{"formula": "MnFe2Al", "sg": "P4/mmm", "xc": "HSE06", "remark": "doubtful", "unit cell volume [Å³]": 55.43, "number of atoms in the cell": 4}
{"formula": "MgHfPt2Bi2", "sg": "I-42d", "xc": "r²SCAN", "volume of the unit cell (Z = 4) [Å³]": 544.8, "volume per atom [Å³]": 22.70}
{"formula": "NbPt2SSe5", "sg": "P3m1", "xc": "rev-vdW-DF2", "conventional cell volume [Å³]": 191.0, "number of atoms in the cell": 9, "volume per atom [Å³]": 21.22}
{"formula": "CoPtGe2Si2", "sg": "R-3m", "xc": "RPBE", "cell volume (hexagonal axes, Z = 3) [Å³]": 292.4, "volume per atom [Å³]": 16.25}
{"formula": "SrCu16Fe7Sn8Se32", "sg": "I-42m", "xc": "r²SCAN", "conventional cell volume [Å³]": 3004, "number of formula units Z": 2}
{"formula": "Sc2InN3", "sg": "P-3m1", "xc": "PBE", "conventional cell volume [Å³]": 72.20, "number of atoms in the cell": 6}
{"formula": "Tl2MoO6", "sg": "P321", "xc": "r²SCAN", "cell volume V (Z = 3) [Å³]": 356.9, "volume per atom [Å³]": 13.22}
{"formula": "Tl3AsO4", "sg": "P63", "xc": "PBEsol", "cell volume [Å³]": 333.2, "number of atoms in the cell": 16}
{"formula": "rock-salt BaTe", "sg": "Fm-3m", "xc": "HSE06+D3", "unit cell volume (Z = 4) [Å³]": 329.7}
{"formula": "Zr2Ni2GeSi", "sg": "P4mm", "xc": "r²SCAN", "volume of the unit cell [Å³]": 92.61, "number of formula units Z": 1}
{"formula": "Si4GeC3", "sg": "P-43m", "xc": "PBEsol", "unit cell volume [Å³]": 100.8, "number of atoms in the cell": 8}
{"formula": "InSeF", "sg": "C2/m", "xc": "rVV10", "unit cell volume [Å³]": 262.9, "number of formula units Z": 4}
{"formula": "Mg3Fe2O5", "sg": "Cm", "xc": "r2SCAN+U", "unit cell volume (Z = 4) [Å³]": 398.4}
{"formula": "B2 ZrRu", "sg": "Pm-3m", "xc": "rev-vdW-DF2", "conventional cell volume (Z = 1) [Å³]": 34.38}
{"formula": "In3AlAs2P2", "sg": "Cmm2", "xc": "PBEsol", "unit-cell volume [Å³]": 405.0, "number of formula units Z": 2, "volume per atom [Å³]": 25.31}
{"formula": "Cu3TaSe4", "sg": "I-42m", "xc": "PET-OMat-S (machine-learned potential)", "unit cell volume [Å³]": 357.0, "number of formula units Z": 2}